Computed values

formula, symmetry, system, theory, remark, result
IrCu₆O₈Cl, "Fm3̄m, no. 225", -, r²SCAN, -, magnitude of ms(Cu) with SOC 0.56 μ_B
HgCd₃Se₂Te₂, "Amm2, no. 38", "tellurium-site phosphorus (P_Te), 1 of 8 replaced", LDA, doubtful: it includes the strain energy of another functional's geometry, substitutional energy 1.33 eV
Ir₃La₄, "R3̄m, no. 166", -, r²SCAN, -, unscreened Drude plasma frequency ħω_p 3.43 eV; smallest principal value of unscreened ħω_p 3.04 eV; ħω of the lowest plasmon 11.26 eV; solar absorptance of an opaque sample 46 %; VLT (10 nm film) 25 %; hyperbolic window width 0.00 eV
SmTlS₂, "R3̄m, no. 166", n-type carriers, r²SCAN+SOC, -, "S (300 K, doping 1e+18 cm⁻³) -660 μV K⁻¹; S (300 K, doping 1e+19 cm⁻³) -462 μV K⁻¹; S (300 K, doping 1e+20 cm⁻³) -267 μV K⁻¹; S (300 K, doping 1e+21 cm⁻³) -94 μV K⁻¹"
CrAlMgS₄, "Imma, no. 74", -, r²SCAN, -, "√⟨u_a²⟩ of Cr at 298 K 0.077 Å; √⟨u_b²⟩ of Cr at 298 K 0.075 Å; root mean square atomic displacement (Cr, ∥ c, 298 K) 0.076 Å; √⟨u_a²⟩ of S at 298 K 0.082 Å; √⟨u_b²⟩ of S at 298 K 0.083 Å; root mean square atomic displacement (S, ∥ c, 298 K) 0.082 Å"
Ba4P2O, Cmce, electrons, HSE06+SOC, -, "S (900 K, doping 1e+18 cm⁻³) -560 μV K⁻¹; S (900 K, doping 1e+19 cm⁻³) -363 μV K⁻¹; S (900 K, doping 1e+20 cm⁻³) -178 μV K⁻¹; S (900 K, doping 1e+21 cm⁻³) -73 μV K⁻¹"
Cr4SnGeC2, P-6m2, -, r²SCAN, -, average QTAIM atomic volume of Cr 9.7 Å³; average QTAIM atomic volume of Sn 22.9 Å³; average QTAIM atomic volume of Ge 19.2 Å³; average QTAIM atomic volume of C 10.8 Å³
CaAlO₄B, "Ccc2, no. 37", -, r²SCAN, -, magnitude of e²qQ/h at the Al site 5.77 MHz; highest-frequency Al NQR line 1.66 MHz; principal component of the electric field gradient at the boron site 2.64 ×10²¹ V/m²; (Vxx − Vyy)/Vzz at the B site 0.24; magnitude of e²qQ/h at the B site 2.60 MHz; highest-frequency B NQR line 1.31 MHz